Calculated properties

With r²SCAN+rVV10, we obtain for Rb$_4$CaCl$_6$ [R$\bar{3}$c] a splitting of the top two valence bands of 0.00 eV.
Calculations on LaInTe$_2$ [Amm2] with r²SCAN+rVV10 yield a splitting of the top two valence bands of 1.39 eV.